monoclinic BaPb2Sn3Se6 (space group C2/m) | r²SCAN+rVV10 | ΔEf -0.81 eV atom⁻¹
cubic Ba2PtZrO6 (space group Fm-3m), F at the O position | r²SCAN with HSE06 band edges | ZPL position for hole capture by a center of charge 0 2.13 eV | relaxation energy E_rel (hole capture, initial charge 0) 1.09 eV | average phonon energy for hole capture in charge state 0 74 meV | Huang–Rhys factor S (lower bound, hole capture, q = 0) 14.7 | classical hole capture barrier (q = 0) 0.25 eV | luminescence peak if a centre of charge 0 captures a hole radiatively 1.04 eV